First-principles data

Calculations on VTeSe4 (C2/m) with rVV10 yield a mean spacing of the layers of 6.002 Å.